Computed values

DFT (PBE) predicts that GeSi5C6 [#156] has a volume of the unit cell (Z = 1) of 129.3 Å³. PBE+D3(BJ) gives SnSeTe [#164] a volume of the unit cell of 168.5 Å³ and a number of atoms in the cell of 6. DFT-LDA predicts that SiGe [#53] has a volume of the unit cell of 165.0 Å³ and a number of formula units Z of 4. rVV10 gives Ca2O2BrCl [C2/m] a volume of the unit cell (24 atoms) of 495.9 Å³.